r²SCAN run on WPt5Al4 [P4/mmm, tetragonal] finished: unit-cell volume = 145.2 Å³, number of formula units Z = 1
r²SCAN run on Ge3SeS2 [Cmc2_1, orthorhombic] finished: unit-cell volume (Z = 4) = 565.9 Å³
GGA-PBEsol run on TaCu2In [P4/mmm, tetragonal] finished: unit-cell volume (4 atoms) = 60.80 Å³
PBE+D3 run on Ag2IBr [P4/mmm] finished: unit-cell volume = 104.7 Å³, number of formula units Z = 1, volume per atom = 26.17 Å³